With GGA-PBEsol, we obtain for the zirconium oxide Zr3O (P6322) ((0001)-plane biaxial strain: -0.5%) a density of states within about 0.2 eV of the Fermi level of 0.706 states/eV per atom, an energy relative to the unstrained cell of 0.706 meV/atom and a mean in-plane stress, positive in tension of -1.272 GPa.
Calculations on intermetallic Ta2NbWRu2 (Cmmm) (under uniaxial strain of -1.5% in the [001] direction) with r²SCAN yield a density of states within about 0.2 eV of the Fermi level of 0.645 states/eV per atom, an energy relative to the unstrained cell of 3.050 meV/atom and a uniaxial stress, positive in tension of -4.186 GPa.
With vdW-DF, we obtain for lanthanum nickel borocarbide (I4/mmm) (in the LaIr2B2C lattice) a density of states within about 0.2 eV of the Fermi level of 0.480 states/eV per atom.
Calculations on intermetallic CuAuSn (I4/mmm) with r2SCAN+SOC yield a density of states within about 0.2 eV of the Fermi level of 0.289 states/eV per atom.
Calculations on a (100)-oriented ThCr2Si2-type HoFe2Si2 surface (3.9-Å-thick slab) with GGA-PBEsol (remark: doubtful) yield a density of states within about 0.2 eV of the Fermi level of 1.680 states/eV per atom and a spin polarisation near the Fermi level of -62.73 %.
With r²SCAN, we obtain for intermetallic Ca2Au4Zn3Ga (P-4m2) (uniaxial strain ∥ [110]: -4.5%, transverse dimensions constant) (remark: doubtful) a density of states within about 0.2 eV of the Fermi level of 0.384 states/eV per atom.
With r²SCAN, we obtain for intermetallic Ru3Co (Pmm2) a density of states within about 0.2 eV of the Fermi level of 0.959 states/eV per atom, a mean Fermi velocity of 3.972 10⁵ m/s, a spin polarisation near the Fermi level of -1.43 % and a largest spin moment on one atom of 1.397 μB.
With r²SCAN, we obtain for a (100)-oriented CuAl2-type AgIn2 surface (10.2-Å-thick slab) a density of states within about 0.2 eV of the Fermi level of 0.425 states/eV per atom.
With HSE, we obtain for Ti2GeN (R-3m) a density of states within about 0.2 eV of the Fermi level of 0.455 states/eV per atom and a mean Fermi velocity of 5.400 10⁵ m/s.
With WC, we obtain for the barium copper phosphide Ba2CuP2 (Cmc21) a density of states within about 0.2 eV of the Fermi level of 0.614 states/eV per atom.
Calculations on CoIr7 (Fm-3m) with TM yield a density of states within about 0.2 eV of the Fermi level of 0.970 states/eV per atom, a spin polarisation near the Fermi level of 5.62 % and a largest spin moment on one atom of 2.026 μB.
With DFT-LDA, we obtain for intermetallic Ti5W (P6/mmm) a density of states within about 0.2 eV of the Fermi level of 1.135 states/eV per atom.
Calculations on the nickel tin antimonide Ni2SnSb (P-6m2) ((0001)-plane biaxial strain: +2.4%) with GGA-PBEsol yield a density of states within about 0.2 eV of the Fermi level of 0.491 states/eV per atom, a mean Fermi velocity of 6.684 10⁵ m/s, a Drude plasma energy (mean over directions) of 6.238 eV, a Drude plasma energy (in the basal plane) of 6.940 eV, a Drude plasma energy (along c) of 4.516 eV and a resistivity times mean free path, ρλ (mean over directions) of 9.800 10⁻¹⁶ Ω m².
With MS-B86bl, we obtain for intermetallic RhPt2NiAl4 (Cmmm) a density of states within about 0.2 eV of the Fermi level of 0.400 states/eV per atom.
With HISS, we obtain for intermetallic Ta2FeCu (P4/mmm) a density of states within about 0.2 eV of the Fermi level of 0.556 states/eV per atom, a spin polarisation near the Fermi level of 46.80 % and a largest spin moment on one atom of 2.293 μB.
Calculations on HfGeP (P4/nmm) with HSE yield a density of states within about 0.2 eV of the Fermi level of 0.285 states/eV per atom.
Calculations on WZnAl2 (I-4m2) (at 10 GPa) with GGA-PBEsol yield a density of states within about 0.2 eV of the Fermi level of 0.130 states/eV per atom.
Calculations on intermetallic PtAl3 (Pm-3m) with GGA-PBEsol yield a density of states within about 0.2 eV of the Fermi level of 0.437 states/eV per atom, a mean Fermi velocity of 6.767 10⁵ m/s, a Drude plasma energy (mean over directions) of 7.302 eV and a resistivity times mean free path, ρλ (mean over directions) of 7.993 10⁻¹⁶ Ω m².
Calculations on intermetallic ZrNiZnAl (P-3m1) with DFT-LDA yield a density of states within about 0.2 eV of the Fermi level of 0.463 states/eV per atom.
With TM, we obtain for intermetallic Ta3Ag (Pm-3n) a density of states within about 0.2 eV of the Fermi level of 1.485 states/eV per atom.
Calculations on intermetallic W2Co3Al (Cmmm) with GGA-PBEsol yield a density of states within about 0.2 eV of the Fermi level of 0.723 states/eV per atom, a shear modulus (Hill average) of 118.9 GPa, a Young's modulus (Hill average) of 310.5 GPa, a Poisson's ratio (Hill average) of 0.306, a longitudinal speed of sound in a polycrystal of 5.745 km/s and a transverse speed of sound in a polycrystal of 3.037 km/s.
Calculations on intermetallic Zr2WAl (P4/mmm) with optPBE-vdW yield a density of states within about 0.2 eV of the Fermi level of 0.596 states/eV per atom, a mean Fermi velocity of 4.213 10⁵ m/s, a shear modulus (Hill average) of 54.35 GPa, a Young's modulus (Hill average) of 142.7 GPa, an elastic constant C11 of 197.3 GPa and an elastic constant C12 of 104.0 GPa.
Calculations on TiMoS2Te2 (P-6m2) with DFT-LDA (remark: doubtful: the smearing may have much effect on the result) yield a density of states within about 0.2 eV of the Fermi level of 0.618 states/eV per atom and a largest spin moment on one atom of 0.000 μB.
With DFT-LDA, we obtain for V4WC4P (R-3m) a density of states within about 0.2 eV of the Fermi level of 0.695 states/eV per atom.
Calculations on ordered Ta0.2Nb0.8 (C2/m) with GGA-PBEsol yield a density of states within about 0.2 eV of the Fermi level of 1.477 states/eV per atom.
Calculations on VFeSb (P63/mmc) (+3% uniaxial strain along [1-100]) with optB86b-vdW yield a density of states within about 0.2 eV of the Fermi level of 1.412 states/eV per atom.
Calculations on LuAsSb (P4/nmm) with DFT-LDA (remark: doubtful) yield a density of states within about 0.2 eV of the Fermi level of 0.594 states/eV per atom.
With WC, we obtain for intermetallic LaAu2Zn2 (I4/mmm) (uniaxial strain ∥ [001]: +1.5%, transverse dimensions constant) a density of states within about 0.2 eV of the Fermi level of 0.573 states/eV per atom, an energy relative to the unstrained cell of 1.461 meV/atom and a uniaxial stress, positive in tension of 1.807 GPa.
With MVS, we obtain for nickel digermanide (C2/m) (under uniaxial strain of +3% in the [100] direction) a density of states within about 0.2 eV of the Fermi level of 0.322 states/eV per atom.
Calculations on the barium antimonide Ba2Sb (Fm-3m) with HISS+SOC yield a density of states within about 0.2 eV of the Fermi level of 0.524 states/eV per atom, a mean Fermi velocity of 4.730 10⁵ m/s, a shear modulus (Hill average) of 11.43 GPa, a Young's modulus (Hill average) of 29.90 GPa, an elastic constant C11 of 50.11 GPa and an elastic constant C12 of 13.86 GPa.
With rMS-RPBEl, we obtain for CaLaIr (I4mm) (on the lattice of CaLaNi) (remark: doubtful) a density of states within about 0.2 eV of the Fermi level of 0.637 states/eV per atom and a mean Fermi velocity of 2.299 10⁵ m/s.
With HISS, we obtain for the (10-10) surface plane of strontium nickel germanide SrNi3Ge2 (P63/mmc) (10.4-Å-thick slab) a density of states within about 0.2 eV of the Fermi level of 0.424 states/eV per atom.